Computed values

| formula | space group | functional | electron effective mass for density of states calculations [m_0] | effective DOS Nc (T = 300 K) [per cm³] | energy distance to the next-lowest conduction band with the same spin orientation [eV] | effective hole mass for density of states calculations [m_0] | NV (300 K) [per cm³] | spacing between the uppermost valence band and the next one of like spin [eV] |
|---|---|---|---|---|---|---|---|---|
| Cs2Ce2Se3S | P3m1 | r2SCAN+rVV10 | 3.1 | 1.4e+20 | 0.00 | 23 | 2.7e+21 | 0.01 |